Simulation summary

orthorhombic thallium(I) iodide (Cmcm) by rev-vdW-DF2 → unit-cell volume 311.7 Å³, number of formula units Z 4